{"formula": "V2Rb2Cs2O7", "sg": "C2/m", "xc": "r2SCAN", "ΔHf [eV/atom]": -2.47}